Computed values

At the r²SCAN level, orthorhombic SrFe₂PN [Cmcm] shows a 44 component of the elastic stiffness tensor in Voigt notation of 78.6 GPa, a 55 component of the elastic stiffness tensor in Voigt notation of 99.1 GPa and a 66 component of the elastic stiffness tensor in Voigt notation of 82.0 GPa.
According to r2SCAN+rVV10, Ir(110) with a MgPd(110) overlayer has an ideal work of separation of 3.65 J/m², a shortest interfacial contact distance of 2.58 angstrom and a contact potential of -0.873 eV.
At the r²SCAN level, monoclinic ZnInF₅ [C2/c] shows a calculated smallest valence-to-conduction band separation at the same k-point of 4.05 eV.
At the HSE level, tetragonal HfCuSn [P4/nmm] shows a density of states within about 0.2 eV of the Fermi energy of 0.292 states/eV per atom, a Hill shear modulus of 51.27 GPa, a Hill Young's modulus E_H of 134.5 GPa, a C11 of 172.5 GPa, a C12 of 95.87 GPa and a C13 of 94.58 GPa.
According to r²SCAN, tetragonal SrMnAuP [P4/nmm] has a magnetic moment per atom of 0.00 μ_B/atom.
According to r²SCAN, AgScSeS [Cm] has a mean on-site force constant Φ_ii of Ag of 31 N/m, a mean on-site force constant Φ_ii of Sc of 113 N/m, a mean on-site force constant Φ_ii of Se of 104 N/m and a mean on-site force constant Φ_ii of S of 104 N/m.
At the r2SCAN with HSE06 band edges level, the oxygen vacancy in monoclinic YCo₃O₆ [C2/m] (8j site at (0.23, 0.33, 0.69)) shows a 300 K emission peak width (FWHM) for capture of a CBM electron by the +1 charge state of 0.34 eV.
As measured, GeTe (R3m) has a surface electron affinity of 4.2 eV (2e+20 carriers per cm³, from Al-Al2O3-GeTe junction, tunnelling). At the r2SCAN+SOC level, a sheet of GeTe [R-3m] (2 layers) shows a surface electron affinity of 3.91 eV.
According to r2SCAN with hybrid band edges, the amorphous Ba₀.₆Hf₀.₄O₁.₄/GaN interface (remark: a learned potential made the glass; this method failed a lab check: barrier for electrons) has an electron tunneling barrier of 1.681 eV.
According to r²SCAN, monoclinic SrCu₂ [C2/m] has a volume-normalised absorption cross-section of a small spherical particle in water over 400–700 nm of 28 μm²/μm³ and a volume-normalised absorption cross-section of a small spherical particle in water over 700–1350 nm of 5.3 μm²/μm³.
According to HSE, rhombohedral TlPrTe₂ [R3̄m] has a Seebeck coefficient α at 600 K without doping of 291 μV/K and a Seebeck coefficient α at 900 K without doping of 177 μV/K.
At the r²SCAN level, tetragonal Ca₂Rh₅AgSi₂ [P4/mbm] shows an optical dielectric constant (real part, 633 nm) of -5.0 and an imaginary relative permittivity (2nk) at 633 nm of 22.
At the r2SCAN+rVV10 level, monoclinic PdNpI₆ [C2/m] shows a cohesive energy E_c of 3.02 eV/atom, a density ρ of 5.87 g/cm^3 and a formation enthalpy with spin-orbit coupling of -0.744 eV/atom.
According to r2SCAN + SOC, ZnSnAs2 [P-4m2] (remark: The undoped crystal's own electrons and holes change the coefficient by 10 μV/K or more up to 10¹⁸ per cm³ at 300 K, up to 10¹⁹ at 600 K and up to 10²⁰ at 900 K, and the second set's often at heavier doping and lower temperature too. Those values, of which some even have their sign reversed, hang on the gap, and on giving electrons and holes the same relaxation time. r2SCAN usually makes a gap too narrow. HSE06 gives these bands a gap of 0.42 eV) has an intrinsic electrical conductivity divided by the relaxation time at 300 K of 0.091 ×10¹⁸ per Ω m s, an intrinsic electrical conductivity divided by the relaxation time at 600 K of 0.65 ×10¹⁸ per Ω m s and an intrinsic electrical conductivity divided by the relaxation time at 900 K of 2.0 ×10¹⁸ per Ω m s.
According to optB88-vdW, rhombohedral BaPbPCl [R3m] has a calculated band gap E_g of 1.37 eV.
According to r²SCAN, hexagonal LaCu₂ [P6/mmm] has a La 5d PDOS per atom integrated over occupied states of 2.4, a normalized first moment of the occupied La 5d projected density of states about E_F of -2.25 eV, a La 4f PDOS per atom integrated over occupied states of 0.2, a normalized first moment of the occupied La 4f projected density of states about E_F of -1.89 eV, a Cu 3d PDOS per atom integrated over occupied states of 9.7 and a normalized first moment of the occupied Cu 3d projected density of states about E_F of -3.19 eV.